Computed values

compound; space group; system; method; remark; result
HgSe3Zn2; Cc; native zinc interstitial (Zn_i); r2SCAN+rVV10 with HSE06 band edges; further charges may be stable; "transition level above valence band (+2/+1) 1.41 eV; transition level below conduction band (+2/+1) 0.03 eV; transition level above valence band (+1/0) 1.43 eV; transition level below conduction band (+1/0) 0.01 eV"
beta-silicon nitride; -; bromine-on-nitrogen substitution (BrN), crystallographic site 2c: x/a = 1/3, y/b = 2/3, z/c = 0.25; HSE06; further charges may be stable; "transition level above valence band (+2/+1) 2.44 eV; transition level below conduction band (+2/+1) 3.33 eV; transition level below conduction band (+1/0) 2.71 eV"
CaAl2Te4; P4/nbm; Ca on Al's site, site 2d at 0.75 0.25 0.5; r2SCAN+rVV10 with HSE06 band edges; further charges may be stable; "transition level above valence band (0/-1) 0.27 eV; transition level below conduction band (0/-1) 1.71 eV"
CuP10; P-1; carbon-on-phosphorus substitution (CP), on the 2i (0.17, 0.13, 0.01) site; r2SCAN+rVV10 with HSE06 band edges; -; "transition level above valence band (0/-1) 0.30 eV; transition level below conduction band (0/-1) 1.38 eV"
sinoite (disilicon dinitride oxide); -; fluorine-on-oxygen substitution neighboring a missing silicon atom (FO–VSi); r²SCAN; the host may rearrange around F_O–v_Si(0); transition level above valence band (0/-1) 1.39 eV
AlN (aluminum nitride); -; magnesium-on-aluminum substitution neighboring a hydrogen interstitial defect (Mg_Al–H_i); HSE06; -; "transition level above valence band (+1/0) 0.12 eV; transition level below conduction band (+1/0) 5.48 eV; transition level above valence band (0/-2) 4.01 eV; transition level below conduction band (0/-2) 1.59 eV"
cubic perovskite cesium calcium fluoride; -; hydrogen interstitial defect (H_i); HSE06; -; "transition level above valence band (+1/-1) 6.23 eV; transition level below conduction band (+1/-1) 3.01 eV"
Ag2Al2TeSe3; C2; Se vacancy, site 4c at 0.25 0.27 0.71; HSE06; -; "transition level above valence band (+2/0) 0.65 eV; transition level below conduction band (+2/0) 1.55 eV; transition level above valence band (0/-1) 1.82 eV; transition level below conduction band (0/-1) 0.37 eV"
Ti2O(PO4)2; P-1; Ta on Ti's site, site 2i at 0.28 0.77 0.15; r2SCAN with HSE06 band edges; further charges may be stable; "transition level above valence band (+1/0) 3.54 eV; transition level below conduction band (+1/0) 1.25 eV"
antipolar orthorhombic zirconium dioxide; -; niobium-on-zirconium substitution (NbZr); r2SCAN with HSE06 band edges; -; transition level above valence band (0/-1) 4.33 eV
2H-SnS2; P-3m1; interstitial S; r2SCAN+rVV10 with HSE06 band edges; -; "transition level above valence band (+1/0) 0.95 eV; transition level below conduction band (+1/0) 1.37 eV"
CdCs2Se8Sn3; P212121; missing selenium atom (VSe), site at 0.03 0.87 0.46, multiplicity 4, Wyckoff letter a; DD-RSH-CAM; further charges may be stable; "transition level above valence band (+2/0) 0.68 eV; transition level below conduction band (+2/0) 1.92 eV"
Ba3Cs2Cu2S10Sb2; C2/m; missing cesium atom (VCs); HSE06; -; "transition level above valence band (-1/-2) 2.05 eV; transition level below conduction band (-1/-2) 0.36 eV"
ordered AgBSe0.5S1.5; C2; missing sulfur atom (VS), direct coordinates 0.26 0.22 0.35, Wyckoff symbol 4c; HSE06; -; "transition level above valence band (+2/0) 0.97 eV; transition level below conduction band (+2/0) 1.78 eV; transition level above valence band (0/-1) 2.02 eV; transition level below conduction band (0/-1) 0.73 eV; transition level above valence band (-1/-2) 2.34 eV; transition level below conduction band (-1/-2) 0.41 eV"
ordered In0.5Al0.5N; Pna21; missing nitrogen atom (VN), site at 0.1 0.15 0.41, multiplicity 4, Wyckoff letter a; HSE06; further charges may be stable; "transition level above valence band (+3/+1) 0.64 eV; transition level below conduction band (+3/+1) 2.14 eV; transition level above valence band (+1/0) 2.75 eV; transition level below conduction band (+1/0) 0.03 eV"
Ag4K2S3; C2/m; native potassium interstitial (K_i); HSE06; -; "transition level above valence band (+1/0) 0.86 eV; transition level below conduction band (+1/0) 0.02 eV"
DyOF; R-3m; interstitial H; HSE06; 4f levels left out; "transition level above valence band (+1/-1) 3.90 eV; transition level below conduction band (+1/-1) 2.76 eV"
AgAsIn2S2; I-4m2; magnesium-on-indium substitution (MgIn); HSE06; -; "transition level above valence band (0/-1) 0.06 eV; transition level below conduction band (0/-1) 0.74 eV"
CuOSbSe2Sr; P21/m; lanthanum-on-strontium substitution (LaSr); DD-RSH-CAM; -; "transition level above valence band (+1/-1) 1.65 eV; transition level below conduction band (+1/-1) 0.46 eV"
delta-GaSe; P63mc; Se vacancy, site 2b at 1/3 2/3 0.61; HSE06; -; "transition level above valence band (0/-1) 1.19 eV; transition level below conduction band (0/-1) 0.67 eV; transition level above valence band (-1/-2) 1.49 eV; transition level below conduction band (-1/-2) 0.37 eV"
PbTiO3; C2/c; O vacancy, site 8f at 0.1 0.32 0.42; DD-RSH-CAM; further charges may be stable; "transition level above valence band (+2/0) 3.65 eV; transition level below conduction band (+2/0) 1.09 eV"
BBaFO3Zn; P-6; oxygen antisite on the fluorine site (OF); r2SCAN with HSE06 band edges; -; "transition level above valence band (0/-1) 1.90 eV; transition level below conduction band (0/-1) 3.57 eV"
BiS3Sc; P21/m; native sulfur interstitial (S_i); HSE06; further charges may be stable; "transition level above valence band (+2/0) 0.59 eV; transition level below conduction band (+2/0) 1.22 eV; transition level above valence band (0/-2) 1.39 eV; transition level below conduction band (0/-2) 0.42 eV"
S4Sc2Zn thiospinel; -; zinc antisite on the scandium site (ZnSc); DD-RSH-CAM; further charges may be stable; "transition level above valence band (+1/-1) 0.32 eV; transition level below conduction band (+1/-1) 1.71 eV"